First-principles data

LaCuOSe in P4/nmm, element: Cu; r2SCAN, harmonic; lowest zone-center optical phonon frequency from r2SCAN (imaginary modes shown as negative) 42 cm⁻¹; ω_max(Γ) (r2SCAN, no LO-TO splitting) 442 cm⁻¹; lowest cell-doubling phonon frequency (r2SCAN, negative if imaginary) 20 cm⁻¹; largest imaginary phonon frequency (r2SCAN, given as negative, 0 if none) 0 cm⁻¹; r²SCAN maximum phonon frequency ω_max 541 cm⁻¹; r2SCAN phonon frequency averaged over all modes 183 cm⁻¹
Lu2TiO5 in Cmcm; r2SCAN, harmonic; lowest zone-center optical phonon frequency from r2SCAN (imaginary modes shown as negative) -104 cm⁻¹; ω_max(Γ) (r2SCAN, no LO-TO splitting) 758 cm⁻¹; lowest cell-doubling phonon frequency (r2SCAN, negative if imaginary) -106 cm⁻¹; largest imaginary phonon frequency (r2SCAN, given as negative, 0 if none) -106 cm⁻¹; r²SCAN maximum phonon frequency ω_max 813 cm⁻¹
Mg2Pt in I4/mcm; r2SCAN, harmonic; lowest zone-center optical phonon frequency from r2SCAN (imaginary modes shown as negative) 87 cm⁻¹; ω_max(Γ) (r2SCAN, no LO-TO splitting) 305 cm⁻¹; lowest cell-doubling phonon frequency (r2SCAN, negative if imaginary) 34 cm⁻¹; largest imaginary phonon frequency (r2SCAN, given as negative, 0 if none) 0 cm⁻¹; r²SCAN maximum phonon frequency ω_max 347 cm⁻¹; r2SCAN phonon frequency averaged over all modes 183 cm⁻¹
orthorhombic NaTaO3 in Pnma, element: Na; r2SCAN, harmonic; lowest zone-center optical phonon frequency from r2SCAN (imaginary modes shown as negative) 57 cm⁻¹; ω_max(Γ) (r2SCAN, no LO-TO splitting) 948 cm⁻¹; lowest cell-doubling phonon frequency (r2SCAN, negative if imaginary) 44 cm⁻¹; largest imaginary phonon frequency (r2SCAN, given as negative, 0 if none) 0 cm⁻¹; r²SCAN maximum phonon frequency ω_max 948 cm⁻¹; r2SCAN phonon frequency averaged over all modes 326 cm⁻¹